We ran r2SCAN on ZrTi5Mn4 intermetallic [P4/mmm, no. 123] and found that its Re(ε) at 633 nm is 1.9 and its dielectric loss factor ε″ at 633 nm wavelength is 21. We ran r2SCAN on lanthanum gold indium germanide (La2Au3InGe4) [P-4m2, no. 115] and found that its Re(ε) at 633 nm is -0.25 and its dielectric loss factor ε″ at 633 nm wavelength is 22. We ran r2SCAN on BaMg2Au4Al intermetallic [R-3m, no. 166] and found that its Re(ε) at 633 nm is -11 and its dielectric loss factor ε″ at 633 nm wavelength is 23. We ran r2SCAN on TaCr4Al intermetallic [F-43m, no. 216] and found that its Re(ε) at 633 nm is -7.5 and its dielectric loss factor ε″ at 633 nm wavelength is 36. When CaLa2Pt2 intermetallic [P4/mbm, no. 127] is calculated with r2SCAN, the Re(ε) at 633 nm is -5.3 and the dielectric loss factor ε″ at 633 nm wavelength is 11. We ran r2SCAN on Y4AsPS2 [P2/m, no. 10] and found that its Re(ε) at 633 nm is 1.9 and its dielectric loss factor ε″ at 633 nm wavelength is 0.76. When Ta2RuRh intermetallic [I4/mmm, no. 139] is calculated with r2SCAN, the Re(ε) at 633 nm is 12 and the dielectric loss factor ε″ at 633 nm wavelength is 25. When scandium cobalt aluminum silicide (Sc3CoAl3Si2) [P-62m, no. 189] is calculated with r2SCAN, the Re(ε) at 633 nm is 10 and the dielectric loss factor ε″ at 633 nm wavelength is 24. We ran r2SCAN on VWFe [P4/nmm] and found that its Re(ε) at 633 nm is 8.4 and its dielectric loss factor ε″ at 633 nm wavelength is 27. We ran r2SCAN on Y8CP3Se3 [R-3m] and found that its Re(ε) at 633 nm is 3.4 and its dielectric loss factor ε″ at 633 nm wavelength is 3.7. When NaCl-type erbium monosulfide is calculated with r2SCAN, the Re(ε) at 633 nm is -9.1 and the dielectric loss factor ε″ at 633 nm wavelength is 1.9. When silver copper selenide (Ag6CuSe4) [I-42m, no. 121] is calculated with r2SCAN, the Re(ε) at 633 nm is 8.5 and the dielectric loss factor ε″ at 633 nm wavelength is 4.6. When Mg6Pd2Ag intermetallic [P-3m1, no. 164] is calculated with r2SCAN, the Re(ε) at 633 nm is -5.2 and the dielectric loss factor ε″ at 633 nm wavelength is 12. We ran r2SCAN on Sr2PdSi3 [Fmmm] and found that its Re(ε) at 633 nm is 1.6 and its dielectric loss factor ε″ at 633 nm wavelength is 10. When Y6Ni2Ga intermetallic [Immm, no. 71] is calculated with r2SCAN, the Re(ε) at 633 nm is -4.5 and the dielectric loss factor ε″ at 633 nm wavelength is 19. When ScFeIr intermetallic [Imma, no. 74] is calculated with r2SCAN, the Re(ε) at 633 nm is -0.13 and the dielectric loss factor ε″ at 633 nm wavelength is 25. We ran r2SCAN on Th2Cd3Pb3 intermetallic [Pmmm, no. 47] and found that its Re(ε) at 633 nm is -8.6 and its dielectric loss factor ε″ at 633 nm wavelength is 17. When ZrFeIr4Zn2 intermetallic [P4/mmm, no. 123] is calculated with r2SCAN, the Re(ε) at 633 nm is 9.5 and the dielectric loss factor ε″ at 633 nm wavelength is 26. We ran r2SCAN on strontium niobium oxide (Sr3Nb4O12) [Im-3, no. 204] and found that its Re(ε) at 633 nm is 0.66 and its dielectric loss factor ε″ at 633 nm wavelength is 0.21. When NiGa2 intermetallic [Fm-3m, no. 225] is calculated with r2SCAN, the Re(ε) at 633 nm is -6.0 and the dielectric loss factor ε″ at 633 nm wavelength is 9.3. We ran r2SCAN on Ba2Au5Ga5 intermetallic [Amm2, no. 38] and found that its Re(ε) at 633 nm is -4.0 and its dielectric loss factor ε″ at 633 nm wavelength is 25. When La6SbP2S3 [C2/m, no. 12] is calculated with r2SCAN+rVV10, the Re(ε) at 633 nm is 5.7 and the dielectric loss factor ε″ at 633 nm wavelength is 2.4. We ran r2SCAN on Al3Au2IrZrHf2 [Amm2, no. 38] and found that its Re(ε) at 633 nm is 4.0 and its dielectric loss factor ε″ at 633 nm wavelength is 18. We ran r2SCAN on CaNiIr2Ga4 intermetallic [R-3m, no. 166] and found that its Re(ε) at 633 nm is -5.2 and its dielectric loss factor ε″ at 633 nm wavelength is 20.